DFT results

crystal & space group & method & result \\
\hline
Pt$_{3}$Sb & Cmmm & r2SCAN & mean atomic volume 17 A^3/atom \\
HfTaO$_{4}$ & I4$_{1}$md & HSE06 & formation enthalpy -3.0 eV/atom \\
film of orthorhombic scandium aluminate (001) on inverse perovskite potassium auride oxide (110) & - & r2SCAN+rVV10 with HSE06 band edges & valence band discontinuity ΔE$_{v}$ (positive if higher in the film) -0.83 eV; conduction band discontinuity ΔE$_{c}$ (positive if higher in the film) 4.30 eV \\
Y12Co5Bi & Immm & r2SCAN & DOS at E$_{F}$ with SOC 0.53 per eV per atom \\
In4Sb3As & P-43m & r2SCAN+rVV10 & computed E$_{gap}$ 0.0 eV \\
ordered Mg$_{0.8}$Zn$_{0.2}$Ag & P4/mmm & r2SCAN & color coordinate L* 87; CIELAB a* -3; CIELAB yellow-blue coordinate b* -5; C* value in CIELAB color space 6 \\
Y$_{4}$Ni$_{2}$In$_{5}$ & P2/m & r2SCAN & average Bader charge of Y 1.54 e; average Bader charge of Ni -1.30 e; average Bader charge of In -0.72 e \\
t-HfO$_{2}$(100) with a silica(001) (P4$_{1}$2$_{1}$2) overlayer, fit 3 & - & r2SCAN+rVV10 & ideal work of separation (W$_{sep}$) 2.51 J m-2; minimum interfacial distance 1.64 Å; interface dipole potential step ΔV 3.21 eV \\